Simulation summary

Au₄AgIn (C2/m, no. 12) by r2SCAN+SOC => volume of the conventional unit cell (Z = 2) 215.0 Å³, volume per atom 17.92 Å³
B₄SbP₃ (P4̄3m, no. 215) by r2SCAN meta-GGA => unit-cell volume (Z = 1) 104.9 Å³
Al₂PAs (R3m, no. 160) by r2SCAN+D3(BJ) => conventional cell volume (hexagonal axes) 257.5 Å³, number of formula units Z 3, volume per atom 21.46 Å³
MgCd2Zn4O7 (R3m) by GGA-PBEsol => volume of the conventional unit cell (hexagonal axes, Z = 3) 541.4 Å³
cubic lithium sulfide by rev-vdW-DF2 => cell volume 183.1 Å³, number of atoms in the cell 12, volume per atom 15.26 Å³
BeGeN₂ (Pna2₁, no. 33) by r2SCAN meta-GGA => volume of the conventional unit cell (16 atoms) 147.0 Å³
tetradymite-type Hf2PTe2 (R-3m) by r2SCAN meta-GGA => cell volume (hexagonal axes) 387.3 Å³, number of formula units Z 3, volume per atom 25.82 Å³
Ca₃Sc₂ZrO₉ (P3̄m1, no. 164) by r2SCAN meta-GGA => cell volume 206.6 Å³, number of atoms in the cell 15
TaCoP (Pnma, no. 62) by PET-OMat-S (machine-learned potential) => unit cell volume 152.6 Å³, number of formula units Z 4
Co₂TiAl (P4/mmm, no. 123) by optB88-vdW => unit cell volume 49.10 Å³, number of formula units Z 1
B2 ScIr by GGA-PBE => unit-cell volume (2 atoms) 33.66 Å³
Hf₂Co (I4/mcm, no. 140) by PET-OMat-S (machine-learned potential) => unit cell volume 215.4 Å³, number of formula units Z 4, volume per atom 17.95 Å³
NaLi3Sr2Te4 (Cm) by DFT-LDA => unit cell volume (20 atoms) 566.7 Å³, volume per atom 28.33 Å³
Ru₂CuAl (P4/mmm, no. 123) by BEEF-vdW => unit cell volume (4 atoms) 53.44 Å³, volume per atom 13.36 Å³
BiInSe₃ (Pnma, no. 62) by HSE06 hybrid DFT => cell volume (20 atoms) 570.9 Å³, volume per atom 28.54 Å³
GdPd₆Sn (Fm3̄m, no. 225) by r2SCAN meta-GGA => unit-cell volume (Z = 4) 533.4 Å³